Computed values

At the r²SCAN level, Cu3ScTe3 [No. 148] shows an EFG tensor eigenvalue Vzz for Sc of 0.61 ×10²¹ V/m², a Sc quadrupolar asymmetry parameter ηQ of 0.00, a Sc NQCC (absolute value) of 3.26 MHz, a maximum scandium nuclear quadrupole resonance (NQR) frequency of 0.698 MHz, an EFG tensor eigenvalue Vzz for Cu of -1.46 ×10²¹ V/m² and a Cu quadrupolar asymmetry parameter ηQ of 0.94.

According to r²SCAN+rVV10, Y4PBr6 [No. 55] has an EFG tensor eigenvalue Vzz for P of 0.50 ×10²¹ V/m² and a P quadrupolar asymmetry parameter ηQ of 0.60.

According to r²SCAN, TlTiHF6 [No. 1] has an EFG tensor eigenvalue Vzz for H of 1.07 ×10²¹ V/m², a H quadrupolar asymmetry parameter ηQ of 0.09, a H NQCC (absolute value) of 0.074 MHz and a maximum hydrogen nuclear quadrupole resonance (NQR) frequency of 0.057 MHz.

According to r²SCAN, BaAc2H8 [No. 71] has an EFG tensor eigenvalue Vzz for Ba of 2.81 ×10²¹ V/m², a Ba quadrupolar asymmetry parameter ηQ of 0.78, a Ba NQCC (absolute value) of 16.0 MHz, a maximum barium nuclear quadrupole resonance (NQR) frequency of 8.78 MHz, an EFG tensor eigenvalue Vzz for Ac of -9.65 ×10²¹ V/m² and an Ac quadrupolar asymmetry parameter ηQ of 0.14.

According to r²SCAN, La3RhGa3Ge2 [No. 189] has an EFG tensor eigenvalue Vzz for La of -4.38 ×10²¹ V/m², a La quadrupolar asymmetry parameter ηQ of 0.90, a La NQCC (absolute value) of 21.8 MHz, a maximum lanthanum nuclear quadrupole resonance (NQR) frequency of 4.27 MHz, an EFG tensor eigenvalue Vzz for Rh of 1.36 ×10²¹ V/m² and a Rh quadrupolar asymmetry parameter ηQ of 0.00.

At the r²SCAN level, Ga3Bi [No. 221] shows an EFG tensor eigenvalue Vzz for Ga of 0.95 ×10²¹ V/m², a Ga quadrupolar asymmetry parameter ηQ of 0.00, a Ga NQCC (absolute value) of 3.93 MHz, a maximum gallium nuclear quadrupole resonance (NQR) frequency of 1.97 MHz and an EFG tensor eigenvalue Vzz for Bi of 0.00 ×10²¹ V/m².

At the r²SCAN+U level, CsRb2CrO4 [No. 121] shows an EFG tensor eigenvalue Vzz for Cs of -10.9 ×10²¹ V/m², a Cs quadrupolar asymmetry parameter ηQ of 0.00, a Cs NQCC (absolute value) of 0.904 MHz, a maximum cesium nuclear quadrupole resonance (NQR) frequency of 0.194 MHz, an EFG tensor eigenvalue Vzz for Rb of 10.1 ×10²¹ V/m² and a Rb quadrupolar asymmetry parameter ηQ of 0.00.

At the r²SCAN level, Y6C2NS3 [No. 12] shows an EFG tensor eigenvalue Vzz for C of 0.29 ×10²¹ V/m², a C quadrupolar asymmetry parameter ηQ of 0.46, an EFG tensor eigenvalue Vzz for N of -0.51 ×10²¹ V/m², a N quadrupolar asymmetry parameter ηQ of 0.23, a N NQCC (absolute value) of 0.251 MHz and a maximum nitrogen nuclear quadrupole resonance (NQR) frequency of 0.202 MHz.

At the r²SCAN level, BaAg6Se4 [No. 187] shows an EFG tensor eigenvalue Vzz for Ba of -6.26 ×10²¹ V/m², a Ba quadrupolar asymmetry parameter ηQ of 0.00, a Ba NQCC (absolute value) of 35.7 MHz and a maximum barium nuclear quadrupole resonance (NQR) frequency of 17.9 MHz.

At the r²SCAN level, ZrCo5B2 [Immm] shows an EFG tensor eigenvalue Vzz for Zr of -3.18 ×10²¹ V/m², a Zr quadrupolar asymmetry parameter ηQ of 0.19, a Zr NQCC (absolute value) of 13.5 MHz, a maximum zirconium nuclear quadrupole resonance (NQR) frequency of 4.03 MHz, an EFG tensor eigenvalue Vzz for B of 0.45 ×10²¹ V/m² and a B quadrupolar asymmetry parameter ηQ of 0.09.

According to r²SCAN+rVV10, NpCl2F5 [P-1] has an EFG tensor eigenvalue Vzz for Cl of 53.8 ×10²¹ V/m², a Cl quadrupolar asymmetry parameter ηQ of 0.07, a Cl NQCC (absolute value) of 106 MHz and a maximum chlorine nuclear quadrupole resonance (NQR) frequency of 53.1 MHz.

At the r²SCAN+rVV10 level, Cs3YTh2Te6 [No. 12] shows an EFG tensor eigenvalue Vzz for Y of -0.67 ×10²¹ V/m² and an Y quadrupolar asymmetry parameter ηQ of 0.06.

According to r²SCAN, BaFeZnGa2 [P4/mmm] has an EFG tensor eigenvalue Vzz for Ba of 0.78 ×10²¹ V/m², a Ba quadrupolar asymmetry parameter ηQ of 0.00, a Ba NQCC (absolute value) of 4.45 MHz, a maximum barium nuclear quadrupole resonance (NQR) frequency of 2.23 MHz, an EFG tensor eigenvalue Vzz for Fe of -1.55 ×10²¹ V/m² and a Fe quadrupolar asymmetry parameter ηQ of 0.00.

At the r²SCAN level, YPtAl4 [Cmcm] shows an EFG tensor eigenvalue Vzz for Y of 6.16 ×10²¹ V/m² and an Y quadrupolar asymmetry parameter ηQ of 0.27.

According to r²SCAN, MgRuSn [No. 74] has an EFG tensor eigenvalue Vzz for Mg of 3.52 ×10²¹ V/m², a Mg quadrupolar asymmetry parameter ηQ of 0.80, a Mg NQCC (absolute value) of 16.9 MHz, a maximum magnesium nuclear quadrupole resonance (NQR) frequency of 4.63 MHz, an EFG tensor eigenvalue Vzz for Ru of -10.5 ×10²¹ V/m² and a Ru quadrupolar asymmetry parameter ηQ of 0.28.

According to r²SCAN+rVV10, GaAlTe2 [P-6m2] has an EFG tensor eigenvalue Vzz for Ga of -7.85 ×10²¹ V/m², a Ga quadrupolar asymmetry parameter ηQ of 0.00, a Ga NQCC (absolute value) of 32.5 MHz, a maximum gallium nuclear quadrupole resonance (NQR) frequency of 16.2 MHz, an EFG tensor eigenvalue Vzz for Al of -3.36 ×10²¹ V/m² and an Al quadrupolar asymmetry parameter ηQ of 0.00.